compound	space group	method	real relative permittivity (n² − k²) at 633 nm	imaginary dielectric function ε2(633 nm)
Au8Zn2Sn	C2/m, No. 12	r2SCAN	-18	17
Mg8ZnGa2	C2/m, No. 12	r2SCAN	-24	35
Ti3Pd	Pm-3n	r2SCAN	-11	23
YPTe	Pnma	r2SCAN	17	9.7